| compound | symmetry | functional | result |
|---|---|---|---|
| SrTiNiAs2 | I-4m2, #119 | r2SCAN meta-GGA | nearest neighbours (Ni–As) 2.46 Å; nearest neighbours (Ti–As) 2.46 Å; nearest neighbours (Sr–As) 3.32 Å |
| Sc4IrAg | F-43m, #216 | r2SCAN meta-GGA | nearest neighbours (Sc–Ir) 2.63 Å; nearest neighbours (Ag–Ag) 2.95 Å; nearest neighbours (Sc–Ag) 2.98 Å |